Simulation summary

When SiSn (P6₃/mmc) is calculated with SevenNet-0 (machine-learned potential) (remark: doubtful: it relaxed to a cell whose proportions differ from the given one's by over 8%), the unit cell volume is 93.24 Å³ and the number of atoms in the cell is 4.
When BiLa₃O₆ (R-3) is calculated with r²SCAN+rVV10, the cell volume V (hexagonal axes) is 1078 Å³ and the number of formula units Z is 6.
We ran DFT-LDA on CaSb₂O₄ (C2/m) and found that its unit cell volume (28 atoms) is 443.5 Å³.
We ran r²SCAN+rVV10 on BiLa₃O₂ (I4/mmm) and found that its unit cell volume (12 atoms) is 283.7 Å³.
We ran PBE+D3(BJ) on TiCl4 (P2/c) and found that its unit cell volume is 251.2 Å³ and its number of formula units Z is 2.
We ran HSE06+D3 on C₈H₁₂N₄ (P-1) and found that its volume of the unit cell (24 atoms) is 226.7 Å³ and its volume per atom is 9.445 Å³.
When Hg₂Zn₂SSe₂Te (Amm2) is calculated with r2SCAN meta-GGA, the cell volume V is 424.8 Å³ and the number of formula units Z is 2.
When C₄H₁₂AgN₂O₆ (C2/c) is calculated with rVV10, the unit-cell volume is 860.6 Å³ and the number of atoms in the cell is 100.
We ran DFT (PBEsol) on GeSiS2Se2 (C2) and found that its unit-cell volume is 295.2 Å³ and its number of atoms in the cell is 12.
When NiCoRu₂ (P3m1) is calculated with DFT (PBEsol), the unit cell volume (Z = 1) is 48.28 Å³.
We ran SevenNet-l3i5 (machine-learned potential) on CuCo (Pm-3m) and found that its cell volume is 23.38 Å³ and its number of formula units Z is 1.
When Ta₃Zr₂C₂N₃ (I4mm) is calculated with DFT (PBE), the unit cell volume (Z = 2) is 230.8 Å³ and the volume per atom is 11.54 Å³.
When Sc2TiO5 (C2/m) is calculated with r²SCAN+U, the unit cell volume (32 atoms) is 392.6 Å³.
We ran PET-OMat-S (machine-learned potential) on Ni4GeSi3 (Pm) and found that its unit-cell volume is 99.97 Å³ and its number of atoms in the cell is 8.
We ran GFN1-xTB (tight binding) on wurtzite GaAs (P6₃mc) and found that its cell volume (Z = 2) is 96.31 Å³.
When BiSn₂Au (P2₁/m) is calculated with DFT (PBEsol), the conventional cell volume is 199.3 Å³ and the number of atoms in the cell is 8.